Crystal  Symmetry  Method  Remark  Result
Sr4Ga3GeN2  Pm  r2SCAN+rVV10  -  magnetic moment per formula unit 0.00 μB
tetragonal CoCuAl₂  P4/mmm  optB86b-vdW+SOC  -  net magnetic moment 0.38 μB/formula unit
hexagonal Ti₂SbP  P6₃/mmc  r2SCAN meta-GGA  -  magnetic moment 0.00 μB per formula unit
hexagonal TaMo₄C₅  P6₃/mmc  DFT (PBEsol)  -  magnetic moment per formula unit 0.00 μB
tetragonal Gd₂CrSiO₈  I4̄m2  r2SCAN meta-GGA  the magnetic order is undecided  net moment 0.00 μB/formula unit
hexagonal Ni₂Si (dinickel silicide)  P6̄2m  DFT (PBE)  -  magnetic moment 0.00 μB/formula unit
FeCo3  P4/nmm  r2SCAN meta-GGA  -  net moment 8.53 μB/formula unit
monoclinic Cs₂Mo₂O₇ (cesium dimolybdate)  P2₁/c  r2SCAN+rVV10  -  total magnetic moment 0.00 μB per formula unit